First-principles data

DFT-r2SCAN predicts that Zr5Ge3 (I4/mcm) has an energy above the hull (EAH) of 62 meV atom⁻¹, a cohesive energy (E_coh) of 5.82 eV per atom, a density of states at the Fermi level of 0.89 per eV per atom, a bare Sommerfeld coefficient of 16.72 mJ/(mol K²) and a theoretical density of 7.07 g/cc. In the lab, Zr5Ge3 (Mn5Si3 type, P63/mcm) shows a density of 7.29 g/cm³ (x-ray density).